Simulation summary

Within r2SCAN+rVV10, Pb$_4$MgS$_5$ (C2/m) is found to have a volume of the conventional unit cell (20 atoms) of 490.8 Å³ and a volume per atom of 24.54 Å³.

Within PBE+D3(BJ), MgZnO$_2$ (P3m1) is found to have a volume of the conventional unit cell of 48.43 Å³ and a number of atoms in the cell of 4.

Within r2SCANh, Ag2InAlO4 (P-3m1) is found to have a volume of the conventional unit cell of 101.9 Å³, a number of formula units Z of 1 and a volume per atom of 12.74 Å³.

Within EAM (force field), Fe$_2$PtPdNi$_4$ (P4/mmm) is found to have a volume of the conventional unit cell (Z = 1) of 95.21 Å³.

Al1 Ga3 In1 P5 (No. 8) was studied in r²SCAN, where its volume of the conventional unit cell equals 852.9 Å³ and its number of formula units Z equals 4.

Pd$_3$Bi$_2$ (Cmcm) was studied in r²SCAN, where its volume of the conventional unit cell equals 417.0 Å³ and its number of formula units Z equals 4.

Within r²SCAN, BaZn$_2$BeO$_4$ (I$\bar{4}$2m) is found to have a volume of the conventional unit cell of 194.2 Å³ and a number of atoms in the cell of 16.

Ba$_3$Y$_2$Hf$_2$Si$_{16}$N$_{28}$ (P3m1) was studied in r²SCAN, where its volume of the conventional unit cell (51 atoms) equals 602.3 Å³.

gamma-Ti3O5 (C2/c) was studied in r²SCAN, where its volume of the conventional unit cell equals 340.0 Å³ and its number of atoms in the cell equals 32.

Within PET-MAD-S 1.6 (machine-learned potential), Ge$_5$SiN$_8$ (R$\bar{3}$m) is found to have a volume of the conventional unit cell (hexagonal axes) of 402.0 Å³, a number of atoms in the cell of 42 and a volume per atom of 9.572 Å³.

Ga$_5$(As$_4$O$_{13}$)(AsO$_4$)$_3$ (P3) was studied in r²SCAN, where its volume of the conventional unit cell equals 485.8 Å³ and its number of formula units Z equals 1.

Within WC, KTlInTaSe$_4$ (I222) is found to have a volume of the conventional unit cell of 475.1 Å³ and a number of atoms in the cell of 16.